Computed values

crystal & space group & functional & spacing between the uppermost valence band and the next one of like spin [eV] \\
\hline
calcium cadmium cobalt oxide (Ca3Cd3CoO8) & R-3m, No. 166 & r²SCAN+U & 0.00 \\
Cs2LaGdO4 & P-3m1 & DFT-r2SCAN & 0.03 \\
Gd2CI2 & P-3m1, No. 164 & r²SCAN+rVV10 & 0.00 \\
radium yttrium vanadium oxide (Ra2YV3O8) & Cmmm, No. 65 & r²SCAN+U & 0.00 \\
InCrCl2F & P4/mmm, No. 123 & r²SCAN+U & 1.03 \\
WO(AsO4) & C2/c, No. 15 & r²SCAN+U & 2.00 \\
Mg3NiO4 & Pm-3m & r²SCAN+U & 0.00 \\
CsMoH2Cl8 & P-1 & r²SCAN+U+rVV10 & 0.35 \\